r²SCAN and HSE06 run on Na5Gd4Si4O16F [I-4] finished: strongest infrared line = 924 cm-1, strongest infrared line's intensity = 3931 km/mol, total infrared intensity = 18112 km/mol, highest polar longitudinal frequency = 1036 cm-1
r²SCAN+rVV10 and HSE06 run on Cu(SCN)2 [P-1] finished: strongest infrared line = 2159 cm-1, strongest infrared line's intensity = 2973 km/mol, total infrared intensity = 3354 km/mol, highest polar longitudinal frequency = 2204 cm-1
r2SCAN run on Ag3P11 [Cm] finished: strongest infrared line = 432 cm-1, strongest infrared line's intensity = 64.1 km/mol, total infrared intensity = 465 km/mol, highest polar longitudinal frequency = 482 cm-1
r2SCAN run on Ca5(AsO4)3F [P-1] finished: strongest infrared line = 803 cm-1, strongest infrared line's intensity = 1061 km/mol, total infrared intensity = 10714 km/mol, highest polar longitudinal frequency = 903 cm-1
r2SCAN run on CaGe2F6 [C2/c] finished: strongest infrared line = 455 cm-1, strongest infrared line's intensity = 607 km/mol, total infrared intensity = 2536 km/mol, highest polar longitudinal frequency = 607 cm-1
r2SCAN run on Nd2HgO4 [C2/m] finished: strongest infrared line = 269 cm-1, strongest infrared line's intensity = 1107 km/mol, total infrared intensity = 4947 km/mol, highest polar longitudinal frequency = 712 cm-1
r2SCAN run on BaHf2O5 [C2/m] finished: strongest infrared line = 231 cm-1, strongest infrared line's intensity = 1000 km/mol, total infrared intensity = 8069 km/mol, highest polar longitudinal frequency = 818 cm-1
r2SCAN run on Cs3(NH3)4F3 [I-43d] finished: strongest infrared line = 3389 cm-1, strongest infrared line's intensity = 2382 km/mol, total infrared intensity = 7038 km/mol, highest polar longitudinal frequency = 3404 cm-1
r²SCAN+rVV10 and r²SCAN run on BaSrMgAs2 [Cmc2_1] finished: strongest infrared line = 149 cm-1, strongest infrared line's intensity = 251 km/mol, total infrared intensity = 1413 km/mol, highest polar longitudinal frequency = 294 cm-1
r2SCAN run on SrNb2O6 (strontium metaniobate) [Pbam] finished: strongest infrared line = 170 cm-1, strongest infrared line's intensity = 4566 km/mol, total infrared intensity = 15379 km/mol, highest polar longitudinal frequency = 875 cm-1
r2SCAN run on KNbSi2O7 [P4bm] finished: strongest infrared line = 951 cm-1, strongest infrared line's intensity = 3409 km/mol, total infrared intensity = 12460 km/mol, highest polar longitudinal frequency = 1277 cm-1
r2SCAN run on Ag2SeO4 (silver selenate) [Fddd] finished: strongest infrared line = 804 cm-1, strongest infrared line's intensity = 582 km/mol, total infrared intensity = 2493 km/mol, highest polar longitudinal frequency = 853 cm-1
r²SCAN+U and HSE06 run on VO2 (vanadium dioxide) [Pbca] finished: strongest infrared line = 289 cm-1, strongest infrared line's intensity = 756 km/mol, total infrared intensity = 4885 km/mol, highest polar longitudinal frequency = 893 cm-1
r²SCAN+U+rVV10 and HSE06 run on K2MoCl6 (potassium hexachloromolybdate(IV)) [C2/m] finished: strongest infrared line = 333 cm-1, strongest infrared line's intensity = 363 km/mol, total infrared intensity = 1403 km/mol, highest polar longitudinal frequency = 370 cm-1
r²SCAN+rVV10 and r²SCAN run on NaB3H8 (sodium octahydrotriborate) [Pmn2_1] finished: strongest infrared line = 2466 cm-1, strongest infrared line's intensity = 517 km/mol, total infrared intensity = 2669 km/mol, highest polar longitudinal frequency = 2559 cm-1
r2SCAN run on MgGeTeO6 [P-31c] finished: strongest infrared line = 543 cm-1, strongest infrared line's intensity = 2112 km/mol, total infrared intensity = 5749 km/mol, highest polar longitudinal frequency = 766 cm-1
r²SCAN+rVV10 and r²SCAN run on Y2Ag2Te3Se [Cm] finished: strongest infrared line = 141 cm-1, strongest infrared line's intensity = 464 km/mol, total infrared intensity = 2135 km/mol, highest polar longitudinal frequency = 214 cm-1
r2SCAN run on AgInF4 [Cmmm] finished: strongest infrared line = 504 cm-1, strongest infrared line's intensity = 343 km/mol, total infrared intensity = 1150 km/mol, highest polar longitudinal frequency = 572 cm-1
r²SCAN and HSE06 run on Ba5Os3O15Cl [P6_3cm] finished: strongest infrared line = 688 cm-1, strongest infrared line's intensity = 4665 km/mol, total infrared intensity = 11645 km/mol, highest polar longitudinal frequency = 946 cm-1
r2SCAN run on beta-Zn2P2O7 [C2/m] finished: strongest infrared line = 1063 cm-1, strongest infrared line's intensity = 2092 km/mol, total infrared intensity = 8629 km/mol, highest polar longitudinal frequency = 1220 cm-1
r2SCAN run on CuSCN (copper(I) thiocyanate) [P6_3mc] finished: strongest infrared line = 2197 cm-1, strongest infrared line's intensity = 326 km/mol, total infrared intensity = 403 km/mol, highest polar longitudinal frequency = 2206 cm-1
r²SCAN+U and HSE06 run on CaCo3V4O12 [P1] finished: strongest infrared line = 262 cm-1, strongest infrared line's intensity = 3490 km/mol, total infrared intensity = 33664 km/mol, highest polar longitudinal frequency = 829 cm-1
r²SCAN+U and HSE06 run on Ag2CuFeO4 [P2/m] finished: strongest infrared line = 387 cm-1, strongest infrared line's intensity = 1590 km/mol, total infrared intensity = 4278 km/mol, highest polar longitudinal frequency = 594 cm-1
r²SCAN+U and HSE06 run on MgFe(CO3)2 [P-1] finished: strongest infrared line = 1431 cm-1, strongest infrared line's intensity = 2855 km/mol, total infrared intensity = 7612 km/mol, highest polar longitudinal frequency = 1598 cm-1
r²SCAN+U and HSE06 run on BaCo2F6 [P-31m] finished: strongest infrared line = 345 cm-1, strongest infrared line's intensity = 1133 km/mol, total infrared intensity = 1926 km/mol, highest polar longitudinal frequency = 467 cm-1
r2SCAN run on strontianite (SrCO3) [Pnma] finished: strongest infrared line = 1458 cm-1, strongest infrared line's intensity = 1164 km/mol, total infrared intensity = 2959 km/mol, highest polar longitudinal frequency = 1568 cm-1
r²SCAN+rVV10 and r²SCAN run on SrGe2F6 [C2/m] finished: strongest infrared line = 372 cm-1, strongest infrared line's intensity = 719 km/mol, total infrared intensity = 2496 km/mol, highest polar longitudinal frequency = 591 cm-1
r2SCAN run on LiYb2Cl5 [C2/c] finished: strongest infrared line = 197 cm-1, strongest infrared line's intensity = 183 km/mol, total infrared intensity = 1439 km/mol, highest polar longitudinal frequency = 340 cm-1
r²SCAN+rVV10 and r²SCAN run on HgCdS2 [I-42d] finished: strongest infrared line = 205 cm-1, strongest infrared line's intensity = 869 km/mol, total infrared intensity = 1369 km/mol, highest polar longitudinal frequency = 294 cm-1